Simulation summary

LaRu2SbN [No. 63] / r2SCAN / zz component of the La electric-field-gradient tensor in its principal axis system: 2.54 ×10²¹ V/m² / La quadrupolar asymmetry parameter ηQ: 0.41 / magnitude of CQ(La): 12.6 MHz / max. NQR freq. (La): 2.66 MHz / zz component of the Ru electric-field-gradient tensor in its principal axis system: 3.88 ×10²¹ V/m² / Ru quadrupolar asymmetry parameter ηQ: 0.37
ThRh2Cd [No. 123] / r2SCAN / zz component of the Th electric-field-gradient tensor in its principal axis system: 22.2 ×10²¹ V/m² / Th quadrupolar asymmetry parameter ηQ: 0.00 / magnitude of CQ(Th): 1671 MHz / max. NQR freq. (Th): 501 MHz / zz component of the Rh electric-field-gradient tensor in its principal axis system: -7.77 ×10²¹ V/m² / Rh quadrupolar asymmetry parameter ηQ: 0.20
CsNp(PO4)2 [No. 147] / r²SCAN+U / zz component of the Cs electric-field-gradient tensor in its principal axis system: 8.75 ×10²¹ V/m² / Cs quadrupolar asymmetry parameter ηQ: 0.00 / magnitude of CQ(Cs): 0.726 MHz / max. NQR freq. (Cs): 0.155 MHz / zz component of the P electric-field-gradient tensor in its principal axis system: -5.07 ×10²¹ V/m² / P quadrupolar asymmetry parameter ηQ: 0.00
SrCo(CO3)2 [P-1] / r²SCAN+U / zz component of the Sr electric-field-gradient tensor in its principal axis system: -3.72 ×10²¹ V/m² / Sr quadrupolar asymmetry parameter ηQ: 0.10 / magnitude of CQ(Sr): 27.4 MHz / max. NQR freq. (Sr): 4.56 MHz / zz component of the Co electric-field-gradient tensor in its principal axis system: 9.54 ×10²¹ V/m² / Co quadrupolar asymmetry parameter ηQ: 0.07
GdOsRhSi2 [No. 119] / r2SCAN / zz component of the Si electric-field-gradient tensor in its principal axis system: -1.82 ×10²¹ V/m² / Si quadrupolar asymmetry parameter ηQ: 0.53
La2YTaO7 [Cmcm] / r2SCAN / zz component of the Ta electric-field-gradient tensor in its principal axis system: 25.3 ×10²¹ V/m² / Ta quadrupolar asymmetry parameter ηQ: 0.59 / magnitude of CQ(Ta): 1943 MHz / max. NQR freq. (Ta): 401 MHz
Mn2Pd3Ga [No. 65] / r2SCAN / zz component of the Ga electric-field-gradient tensor in its principal axis system: -2.36 ×10²¹ V/m² / Ga quadrupolar asymmetry parameter ηQ: 0.46 / magnitude of CQ(Ga): 9.75 MHz / max. NQR freq. (Ga): 5.04 MHz
Ti2FePdCu2Al2 [No. 115] / r2SCAN / zz component of the Ti electric-field-gradient tensor in its principal axis system: -0.80 ×10²¹ V/m² / Ti quadrupolar asymmetry parameter ηQ: 0.35 / magnitude of CQ(Ti): 4.79 MHz / max. NQR freq. (Ti): 1.01 MHz / zz component of the Fe electric-field-gradient tensor in its principal axis system: 0.21 ×10²¹ V/m² / Fe quadrupolar asymmetry parameter ηQ: 0.00
Mo2FeNi [No. 123] / r2SCAN / zz component of the Mo electric-field-gradient tensor in its principal axis system: -0.26 ×10²¹ V/m² / Mo quadrupolar asymmetry parameter ηQ: 0.44 / magnitude of CQ(Mo): 0.136 MHz / max. NQR freq. (Mo): 0.040 MHz / zz component of the Fe electric-field-gradient tensor in its principal axis system: -4.02 ×10²¹ V/m² / Fe quadrupolar asymmetry parameter ηQ: 0.00
SrIn3Bi2 [No. 12] / r²SCAN+rVV10 / zz component of the Sr electric-field-gradient tensor in its principal axis system: 0.93 ×10²¹ V/m² / Sr quadrupolar asymmetry parameter ηQ: 0.96 / magnitude of CQ(Sr): 6.89 MHz / max. NQR freq. (Sr): 1.06 MHz
Sr2PdGaN [No. 11] / r2SCAN / zz component of the Ga electric-field-gradient tensor in its principal axis system: -14.5 ×10²¹ V/m² / Ga quadrupolar asymmetry parameter ηQ: 0.95 / magnitude of CQ(Ga): 59.9 MHz / max. NQR freq. (Ga): 34.1 MHz / zz component of the N electric-field-gradient tensor in its principal axis system: 2.14 ×10²¹ V/m² / N quadrupolar asymmetry parameter ηQ: 0.42
La2PbSe [No. 141] / r²SCAN+rVV10 / zz component of the Se electric-field-gradient tensor in its principal axis system: -0.45 ×10²¹ V/m² / Se quadrupolar asymmetry parameter ηQ: 0.00
Cs2NaBiCl6 [No. 148] / r²SCAN+rVV10 / zz component of the Cs electric-field-gradient tensor in its principal axis system: 0.38 ×10²¹ V/m² / Cs quadrupolar asymmetry parameter ηQ: 0.00 / magnitude of CQ(Cs): 0.032 MHz / max. NQR freq. (Cs): 0.007 MHz / zz component of the Na electric-field-gradient tensor in its principal axis system: 0.03 ×10²¹ V/m² / Na quadrupolar asymmetry parameter ηQ: 0.00
AgPuTiS4 [Imma] / r2SCAN / zz component of the Ag electric-field-gradient tensor in its principal axis system: 3.42 ×10²¹ V/m² / Ag quadrupolar asymmetry parameter ηQ: 0.93 / zz component of the Ti electric-field-gradient tensor in its principal axis system: 1.89 ×10²¹ V/m² / Ti quadrupolar asymmetry parameter ηQ: 0.58 / magnitude of CQ(Ti): 11.3 MHz / max. NQR freq. (Ti): 2.33 MHz
Ag6Zn6Ga [P6/mmm] / r2SCAN / zz component of the Zn electric-field-gradient tensor in its principal axis system: -3.30 ×10²¹ V/m² / Zn quadrupolar asymmetry parameter ηQ: 0.07 / magnitude of CQ(Zn): 9.74 MHz / max. NQR freq. (Zn): 2.92 MHz / zz component of the Ga electric-field-gradient tensor in its principal axis system: 7.01 ×10²¹ V/m² / Ga quadrupolar asymmetry parameter ηQ: 0.00
AuPSe4 [No. 2] / r²SCAN+rVV10 / zz component of the P electric-field-gradient tensor in its principal axis system: -1.10 ×10²¹ V/m² / P quadrupolar asymmetry parameter ηQ: 0.42
BaMgZn2Si2 [No. 164] / r2SCAN / zz component of the Ba electric-field-gradient tensor in its principal axis system: -4.53 ×10²¹ V/m² / Ba quadrupolar asymmetry parameter ηQ: 0.00 / magnitude of CQ(Ba): 25.9 MHz / max. NQR freq. (Ba): 12.9 MHz / zz component of the Mg electric-field-gradient tensor in its principal axis system: 0.08 ×10²¹ V/m² / Mg quadrupolar asymmetry parameter ηQ: 0.00
KAlGe3O8 [Cm] / r2SCAN / zz component of the K electric-field-gradient tensor in its principal axis system: 3.09 ×10²¹ V/m² / K quadrupolar asymmetry parameter ηQ: 0.46 / magnitude of CQ(K): 4.50 MHz / max. NQR freq. (K): 2.33 MHz / zz component of the Al electric-field-gradient tensor in its principal axis system: 1.00 ×10²¹ V/m² / Al quadrupolar asymmetry parameter ηQ: 0.92
Mn(PF6)2 [P-1] / r²SCAN+U+rVV10 / zz component of the Mn electric-field-gradient tensor in its principal axis system: 0.96 ×10²¹ V/m² / Mn quadrupolar asymmetry parameter ηQ: 0.93 / magnitude of CQ(Mn): 7.66 MHz / max. NQR freq. (Mn): 2.05 MHz / zz component of the P electric-field-gradient tensor in its principal axis system: 1.17 ×10²¹ V/m² / P quadrupolar asymmetry parameter ηQ: 0.23
AgCuSn2Se4 [Fmm2] / r²SCAN+rVV10 / zz component of the Ag electric-field-gradient tensor in its principal axis system: -5.41 ×10²¹ V/m² / Ag quadrupolar asymmetry parameter ηQ: 0.51 / zz component of the Cu electric-field-gradient tensor in its principal axis system: -2.23 ×10²¹ V/m² / Cu quadrupolar asymmetry parameter ηQ: 0.79 / magnitude of CQ(Cu): 11.9 MHz / max. NQR freq. (Cu): 6.54 MHz
TlHg5Cl11 [No. 12] / r²SCAN+rVV10 / zz component of the Tl electric-field-gradient tensor in its principal axis system: -9.97 ×10²¹ V/m² / Tl quadrupolar asymmetry parameter ηQ: 0.43
La3RuBr3 [I4132] / r²SCAN+rVV10 / zz component of the La electric-field-gradient tensor in its principal axis system: 3.47 ×10²¹ V/m² / La quadrupolar asymmetry parameter ηQ: 0.55 / magnitude of CQ(La): 17.3 MHz / max. NQR freq. (La): 3.59 MHz / zz component of the Ru electric-field-gradient tensor in its principal axis system: -6.99 ×10²¹ V/m² / Ru quadrupolar asymmetry parameter ηQ: 0.00
hoernesite (Mg3(AsO4)2·8H2O) / r²SCAN+rVV10 / zz component of the As electric-field-gradient tensor in its principal axis system: 3.10 ×10²¹ V/m² / As quadrupolar asymmetry parameter ηQ: 0.80 / magnitude of CQ(As): 23.3 MHz / max. NQR freq. (As): 12.8 MHz
FrSn2Cl5 [No. 140] / r²SCAN+rVV10 / zz component of the Fr electric-field-gradient tensor in its principal axis system: -0.75 ×10²¹ V/m² / Fr quadrupolar asymmetry parameter ηQ: 0.00 / zz component of the Sn electric-field-gradient tensor in its principal axis system: 14.6 ×10²¹ V/m² / Sn quadrupolar asymmetry parameter ηQ: 0.77
Ti3V2Ga6 [Pmmn] / r2SCAN / zz component of the V electric-field-gradient tensor in its principal axis system: 4.69 ×10²¹ V/m² / V quadrupolar asymmetry parameter ηQ: 0.71 / magnitude of CQ(V): 5.90 MHz / max. NQR freq. (V): 1.20 MHz
La11Mg9Ni4 [No. 65] / r2SCAN / zz component of the Ni electric-field-gradient tensor in its principal axis system: 5.29 ×10²¹ V/m² / Ni quadrupolar asymmetry parameter ηQ: 0.84 / magnitude of CQ(Ni): 20.7 MHz / max. NQR freq. (Ni): 11.5 MHz
Sc2CuGe [No. 11] / r2SCAN / zz component of the Cu electric-field-gradient tensor in its principal axis system: 5.87 ×10²¹ V/m² / Cu quadrupolar asymmetry parameter ηQ: 0.38 / magnitude of CQ(Cu): 31.2 MHz / max. NQR freq. (Cu): 16.0 MHz / zz component of the Ge electric-field-gradient tensor in its principal axis system: 2.47 ×10²¹ V/m² / Ge quadrupolar asymmetry parameter ηQ: 0.26
Cd4Be3Si3O12Se [No. 218] / r2SCAN / zz component of the Cd electric-field-gradient tensor in its principal axis system: -2.81 ×10²¹ V/m² / Cd quadrupolar asymmetry parameter ηQ: 0.00 / zz component of the Be electric-field-gradient tensor in its principal axis system: -0.015 ×10²¹ V/m² / Be quadrupolar asymmetry parameter ηQ: 0.00 / magnitude of CQ(Be): 0.019 MHz / max. NQR freq. (Be): 0.009 MHz
MgRhPt2 [No. 65] / r2SCAN / zz component of the Mg electric-field-gradient tensor in its principal axis system: 1.00 ×10²¹ V/m² / Mg quadrupolar asymmetry parameter ηQ: 0.13 / magnitude of CQ(Mg): 4.80 MHz / max. NQR freq. (Mg): 1.44 MHz / zz component of the Rh electric-field-gradient tensor in its principal axis system: 5.32 ×10²¹ V/m²
K2Be2SnF8 [No. 166] / r2SCAN / zz component of the K electric-field-gradient tensor in its principal axis system: -1.97 ×10²¹ V/m² / K quadrupolar asymmetry parameter ηQ: 0.00 / magnitude of CQ(K): 2.87 MHz / max. NQR freq. (K): 1.43 MHz / zz component of the Be electric-field-gradient tensor in its principal axis system: -0.105 ×10²¹ V/m² / Be quadrupolar asymmetry parameter ηQ: 0.00
Ba(H2S)(SH)2 [No. 26] / r²SCAN+rVV10 / zz component of the Ba electric-field-gradient tensor in its principal axis system: 6.06 ×10²¹ V/m² / Ba quadrupolar asymmetry parameter ηQ: 0.76 / magnitude of CQ(Ba): 34.6 MHz / max. NQR freq. (Ba): 18.9 MHz
RbCuC2 [No. 131] / r2SCAN / zz component of the Rb electric-field-gradient tensor in its principal axis system: -1.03 ×10²¹ V/m² / Rb quadrupolar asymmetry parameter ηQ: 0.00 / magnitude of CQ(Rb): 3.33 MHz / max. NQR freq. (Rb): 1.67 MHz / zz component of the Cu electric-field-gradient tensor in its principal axis system: -18.9 ×10²¹ V/m² / Cu quadrupolar asymmetry parameter ηQ: 0.07